HfTi$_{4}$C$_{2}$N$_{3}$ in R3m, Sn at the Ti position (site 3 of 4), 1/16 substitution
functional: rev-vdW-DF2
remark: doubtful: it includes the strain energy of another functional's geometry
energy of substitution: 7.11 eV

Sr$_{2}$Pd$_{3}$AuGa$_{4}$ in P$\bar{4}$m2, In at the Ga position (site 1 of 3), 1/16 substitution
functional: DFT-PBEsol
energy of substitution: 0.27 eV